Q: What does r2SCAN give for BiMg2GaO6 (space group R3) (remark: signs depend on the cell's orientation)?
A: The second-order NLO tensor element d<sub>33</sub> is 13.5 pm/V, the second-order NLO tensor element d<sub>22</sub> is -6.42 pm/V, the second-order NLO tensor element d<sub>11</sub> is 5.58 pm/V and the second-order NLO tensor element d<sub>31</sub> is 1.20 pm/V.

Q: What does r2SCAN give for HgAl2Te4 (space group I-4) (remark: signs depend on the cell's orientation)?
A: The second-order NLO tensor element d<sub>14</sub> is 74.4 pm/V and the second-order NLO tensor element d<sub>31</sub> is -15.6 pm/V.